Calculated properties

compound & space group & case & method & remark & result \\
\hline
InScN2 & P-4m2 & - & DFT (PBEsol) & - & density 5.253 g/cm³; mean distance to the nearest neighbour 2.110 Å; lattice constant a 3.499 Å; lattice constant c 4.848 Å; mean distance from the Sc site to its 4 nearest neighbours 2.092 Å \\
ThTe & Pm-3m & - & r2SCAN meta-GGA & - & shear modulus 54.4 GPa; Young's modulus 135 GPa \\
platinous bromide (PtBr2) & R-3 & - & r²SCAN+rVV10 & - & net magnetic moment 0.00 μB/atom \\
AlB2-type titanium diboride & P6/mmm & uniaxial strain ε = +2.4% along [1-100] & DFT (PBE) & without LO-TO splitting & highest zone-center phonon frequency 859 cm-1 \\
Mo3Se2I2 & R3 & - & HSE06 hybrid DFT & - & computed least direct gap 2.06 eV \\
Ba2Ca2Fe4O9 & P4/mmm & - & r2SCAN meta-GGA & - & density 5.31 g/cm³; energy above competing phases 42 meV/atom; cohesive energy 5.39 eV/atom \\
Hg2Te3Zn & I-4m2 & - & DFT (PBEsol) & - & formation energy -0.21 eV/atom \\
Ag2WSe4 & I-42m & - & r2SCAN meta-GGA & - & hole mass in the heaviest direction 20.05 mₑ; holes' distance to the next band at their edge 0.25 eV; electrons' least distance to the next band, among the states near their edge 0.05 eV; holes' least distance to the next band, among the states near their edge 0.18 eV; mean hole mass within the layers in r2SCAN 0.78 mₑ \\